We ran PET-OMat-S (machine-learned potential) on Ag2ZnSiSe4 in I-4 and found that its conventional cell volume is 398.5 Å³ and its number of atoms in the cell is 16. We ran PBEsol on monoclinic Zn2Sn2SeTe3 in Cm and found that its cell volume (16 atoms) is 423.5 Å³. We ran r²SCAN on cubic Pd7Ta in Fm-3m and found that its unit cell volume (Z = 4) is 484.1 Å³. When monoclinic CdPb2O2I2 in C2/m is calculated with r2SCAN+rVV10, the unit-cell volume (Z = 2) is 355.5 Å³ and the volume per atom is 25.39 Å³. We ran HSE06 on tetragonal SnCu5Si in P4/mmm and found that its unit cell volume is 99.96 Å³, its number of atoms in the cell is 7 and its volume per atom is 14.28 Å³. We ran r²SCAN on cubic Fe22WB6 in F-43m and found that its unit-cell volume (116 atoms) is 1212 Å³. When hexagonal aluminum diboride in P6/mmm is calculated with LDA, the unit cell volume is 24.85 Å³ and the number of atoms in the cell is 3. We ran PBE on trigonal HgCdTe2 in P3m1 and found that its conventional cell volume is 145.4 Å³ and its number of formula units Z is 1.